Simulation summary

According to DFT (r2SCAN), Al5NAs4 in Imm2 (on the lattice of Ga5NAs4) has a lowest zone-center optical phonon frequency (negative if imaginary) of -44.87 1/cm. According to DFT (PBEsol), VPtGa in F-43m (remark: doubtful: the gap is so narrow that the bands may be inverted) has a direction-averaged hole mass mh (harmonic mean) of 0.341 m_e. According to strained cells' stresses (r2SCAN), Zn5In2S8 in I-4m2 has a longitudinal modulus CL as entered in AMSET of 95 GPa. At the r2SCAN+rVV10 with HSE06 band edges level, P-1 In4Sn3O12(001) on Fm-3m Na2S(111) shows a valence band offset (In4Sn3O12 relative to Na2S) of -2.58 eV and a conduction band offset (In4Sn3O12 relative to Na2S) of -3.39 eV. According to DFT (r2SCAN), HfSn3 in P2/m has a calculated band gap of 0.00 eV. At the AM05 level, Co substituting for Ni in LaSc2Ni in P4/mmm (1 in 8) shows an average DOS within approximately ±0.4 eV of the Fermi level of 1.183 states/eV per atom. According to DFT (r2SCAN), Ba8Ti3Nb4O24 in P3m1 has an average volume per atom of 14.1 Å^3/atom. At the DFT (r2SCAN) level, Zr2NiPd in Amm2 shows an EFG Vzz (Ni) of 3.58 ×10²¹ V/m², an electric field gradient asymmetry η at the nickel nucleus of 0.92, a magnitude of e²qQ/h at the Ni site of 14.0 MHz, a highest ν_NQR(Ni) of 7.93 MHz, an EFG Vzz (Pd) of 11.0 ×10²¹ V/m² and an electric field gradient asymmetry η at the palladium nucleus of 0.39. At the r2SCAN+rVV10 level, K2LiCaBr5 in Cmc21 shows a distance between the nearest lithium and bromine atoms of 2.42 Å, a distance between the nearest calcium and bromine atoms of 2.83 Å and a distance between the nearest potassium and bromine atoms of 3.21 Å. At the DFT (r2SCAN) level, AlSiP3 in Pnma (at 300 K) shows an upper cut-off frequency enclosing 50% of the integrated spectral thermal conductivity κ(ω) for 100 nm grains of 125 1/cm and an upper cut-off frequency enclosing 90% of the integrated spectral thermal conductivity κ(ω) for 100 nm grains of 244 1/cm. At the r2SCAN + SOC level, MnPdAu2 in P4/mmm shows a magnetocrystalline anisotropy constant of 0.81 MJ/m³ and a MCA energy of 0.33 meV per magnetic atom. At the DFT (r2SCAN) level, Cu3Te2Se in Imm2 (remark: metallic, and in good metals electrons carry most of the heat) shows a bulk modulus divided by modulus of rigidity of 6.64, a speed of longitudinal sound waves of 3.55 km/s, a transverse sound velocity of 1.26 km/s, a Debye-averaged speed of sound of 1.43 km/s, a Debye temperature θD of 149 K and a lower limit of lattice thermal conductivity of 0.42 W/m·K. At the r2SCAN with hybrid band edges level, a-Sc0.7Be0.3O0.82N0.35 in contact with gallium nitride (remark: a learned potential made the glass) shows a VBO (hole barrier) of -0.032 eV. At the DFT (r2SCAN) level, NaCuMn4Te6 in Cm shows a total magnetic moment per atom of 1.50 μ_B/atom. According to DFT (r2SCAN), ordered PbZr0.5Ti0.5O3 in Cm has a percent change in lattice parameter a per 1% change in volume of 0.56, a Δb/b (%) per 1% ΔV/V of 0.31 and a percentage lattice strain Δc/c at 1% volume dilatation of 0.12. At the r2SCAN+rVV10 level, TlCdI3 in Pnma shows a ΔE(VB1–VB2) of 0.00 eV. At the DFT (r2SCAN) level, Y2CoC4 in Ibam (remark: metallic, and in good metals electrons carry most of the heat) shows a bulk modulus divided by modulus of rigidity of 2.17, a speed of longitudinal sound waves of 6.70 km/s, a transverse sound velocity of 3.58 km/s, a Debye-averaged speed of sound of 4.00 km/s, a Debye temperature θD of 508 K and a lower limit of lattice thermal conductivity of 1.4 W/m·K. According to DFT (r2SCAN), Pd2Pt6Zn in P42/mnm has a mean atoms-in-molecules (AIM) charge on Pd of 0.07 e, a mean atoms-in-molecules (AIM) charge on Pt of -0.15 e and a mean atoms-in-molecules (AIM) charge on Zn of 0.77 e. According to DFT (r2SCAN), Fe2CoGe in Cmcm (remark: 57% if the elements aren't told apart) has a percentage of total facet area from the dominant form in the equilibrium morphology of 38 %. At the r2SCAN+rVV10 level, beta-AuSe in C2/m shows an Au-projected mean phonon frequency of 91 1/cm and a Se-projected mean phonon frequency of 172 1/cm. According to r2SCAN+U, BaSrMnO4 in I4mm (at 300 K) has an upper cut-off frequency enclosing 50% of the integrated spectral thermal conductivity κ(ω) for 100 nm grains of 89 1/cm and an upper cut-off frequency enclosing 90% of the integrated spectral thermal conductivity κ(ω) for 100 nm grains of 344 1/cm. At the DFT (r2SCAN) level, TmMnGe in P-62m shows a maximum sphere-projected spin moment ms without 4f moments of 3.75 μ_B. At the DFT (r2SCAN) level, the (010) surface of Sr5Mo2N7 in P-1 (ending in Sr over N and N, from the bulk band edges) shows a surface EA of 0.40 eV. According to r2SCAN+rVV10, BaDyCuTe3 in Cmcm (at 300 K) has an upper cut-off frequency enclosing 50% of the integrated spectral thermal conductivity κ(ω) for 100 nm grains of 40 1/cm and an upper cut-off frequency enclosing 90% of the integrated spectral thermal conductivity κ(ω) for 100 nm grains of 98 1/cm. According to r2SCAN+rVV10, BiScSe3 in R3m has a magnitude of e²qQ/h at the Bi site of 1.82 MHz and a highest ν_NQR(Bi) of 0.303 MHz. At the DFT (r2SCAN) level, ε-dititanium nitride (1 0 0) in P42/mnm (Ti-terminated, with N beneath) shows a vacuum work function of 3.44 eV. At the CHGNet 0.3.0 (machine-learned potential) level, ilmenite lithium metaniobate shows a lowest zone-center optical phonon frequency (negative if imaginary) of 135.4 1/cm. At the DFT (r2SCAN) level, Ta4Ru3Al in P4/mmm shows a heat of formation of -0.29 eV/atom. According to r2SCAN+D3, Ba2GdInTe5 in Cmc21 has a heat of formation of -1.57 eV/atom. At the r2SCAN+rVV10 level, Sn6Te5Se in C2/m shows an elastic constant C46 of 23.0 GPa. At the DFT (r2SCAN) level, Ti5Sb3P in P63/mcm shows a lightness (L*) of 74, a redness (a*) of 3, a colour coordinate b* of 5 and a chroma in the CIE L*a*b* colour space of 5. According to r2SCAN with HSE06 band edges, Tb on the Cd site in K2Cd(SeO3)2 in R-3m (in the growth that favours it most) has a formation energy ΔEf with the Fermi level at the center of the bandgap of 0.77 eV.